Calculated properties

formula & symmetry & functional & result \\
\hline
TlAlTe2 & I4/mcm & r2SCAN+rVV10 & conventional cell volume 495.4 Å³; number of atoms in the cell 16 \\
Ca₃Au₄(BF₄)₂F₂₄ & P3, No. 143 & r2SCAN+rVV10 & unit cell volume (41 atoms) 604.3 Å³ \\
TiTaRu₂ & P4/mmm, No. 123 & DFT (PBEsol) & volume of the conventional unit cell 59.01 Å³; number of atoms in the cell 4 \\
Ta₂MoPt & P4/mmm, No. 123 & r2SCAN meta-GGA & cell volume 66.32 Å³; number of formula units Z 1 \\
CoPt₂Sn₃Te₃ & Pca2₁, No. 29 & r2SCAN meta-GGA & unit cell volume 1633 Å³; number of formula units Z 8 \\
In₂Sn₂IBr₅ & Cm, No. 8 & HSE06 hybrid DFT & cell volume V 786.7 Å³; number of formula units Z 2; volume per atom 39.34 Å³ \\
wurtzite cadmium(II) sulfide & P6₃mc, No. 186 & r2SCAN meta-GGA & unit cell volume (4 atoms) 102.1 Å³ \\
La₂InCd & P4/mmm, No. 123 & TM & unit-cell volume 118.5 Å³; number of atoms in the cell 4 \\